Calculated properties

formula; space group; case; functional; result
MgGaAlTeSe₃; P1; at T = 300 K; r2SCAN+rVV10; "κph ∥ a 5.7 W/m·K; lattice thermal conductivity κl in the b direction 5.9 W/m·K; c-axis phonon thermal conductivity kph 7.6 W/m·K"
In₇AlSb₈; F-43m; at T = 300 K; r2SCAN+rVV10; "lattice heat conductivity 11 W/m·K; isotope-pure lattice thermal conductivity (LTC) 11 W/m·K; lattice thermal conductivity κL for 100 nm grains 4.0 W/m·K; lattice thermal diffusivity 9.5 mm²/s; isochoric heat capacity per unit volume 1.17 MJ/(m³ K); mode-heat-capacity-weighted average anharmonic linewidth as a percentage of frequency 0.87"